Mo$_{2}$O$_{8}$Zr [C2/m] by r²SCAN+D3(BJ) -> maximum distance from Mo to its first-shell neighbors 1.792 angstrom